Calculated properties

hexagonal Pd6Sb2Sn (P-62m) by r²SCAN -> electronic density of states N(EF) with SO coupling 0.31 per eV per atom
cubic Tc2TiV (Fm-3m) by r²SCAN -> Ti 3d contribution to N(EF) in states per eV per Ti atom 0.29, V 3d contribution to N(EF) in states per eV per V atom 0.48, Tc 4d contribution to N(EF) in states per eV per Tc atom 0.82